First-principles data

Crystal	Symmetry	Theory	Result
PtZn	Pm-3m	PBE	conventional cell volume 29.18 Å³; number of atoms in the cell 2; volume per atom 14.59 Å³
BaSrMgS2I2	Cmcm	HSE06	conventional cell volume (Z = 4) 864.0 Å³
SnSi5CGe5	P3m1	r2SCAN	unit cell volume 246.6 Å³; number of atoms in the cell 12
Na2Sn2O5	C2/m	MACE-MPA-0 (machine-learned potential)	volume of the unit cell 303.6 Å³; number of formula units Z 2
bismuth oxyselenide (Bi2O2Se)	I4/mmm	r2SCAN+rVV10	unit cell volume 183.4 Å³; number of atoms in the cell 10
Sc2LiGa2	P4/mbm	r2SCAN	conventional cell volume (Z = 2) 192.3 Å³
Ti3MoAl2	P-3m1	PBEsol	unit cell volume 93.71 Å³; number of formula units Z 1
Cd2SnGeP4	I-4	SCAN0	volume of the unit cell 376.1 Å³; number of formula units Z 2
Li9Fe5F20	C2	r2SCAN+U	cell volume 1499 Å³; number of atoms in the cell 136; volume per atom 11.02 Å³
MnPd3O6	Cmmm	PBEsol	unit cell volume (Z = 2) 218.8 Å³
Sn2GeSi	P-4m2	PBEsol	unit cell volume 110.9 Å³; number of formula units Z 1
TlSbF6	R-3	r2SCAN+rVV10	unit cell volume (hexagonal axes, Z = 3) 368.4 Å³
Ag2CuSb	Pmn2_1	PBEsol	volume of the conventional unit cell 138.3 Å³; number of formula units Z 2
B6AlP7	R3m	PET-MAD-S 1.6 (machine-learned potential)	cell volume V (hexagonal axes, Z = 3) 532.8 Å³; volume per atom 12.69 Å³
InGaN2	Cm	PBEsol	volume of the unit cell (16 atoms) 213.2 Å³
TiAgCu4	F-43m	r2SCAN+SOC	cell volume (24 atoms) 315.7 Å³; volume per atom 13.15 Å³
Bi2Si2O7	P-1	r2SCAN	cell volume V 148.9 Å³; number of atoms in the cell 11
B1 strontium oxide	-	rVV10	unit-cell volume 140.3 Å³; number of atoms in the cell 8
β-vanadium pentoxide	-	rev-vdW-DF2	unit-cell volume 161.2 Å³; number of atoms in the cell 14
YSc6InN8	Pmm2	PBE	unit cell volume 194.3 Å³; number of atoms in the cell 16
YLa3O6	R-3	HSE06	unit-cell volume (hexagonal axes) 527.6 Å³; number of atoms in the cell 30; volume per atom 17.59 Å³
Rb3CrI5F	Pm	r2SCAN+rVV10	unit cell volume 372.1 Å³; number of formula units Z 1
yttrium orthoaluminate (YAlO3)	Pnma	HSE06	volume of the unit cell 202.6 Å³; number of formula units Z 4
PbHgTe2	R-3m	PBEsol	volume of the unit cell (hexagonal axes, Z = 3) 360.6 Å³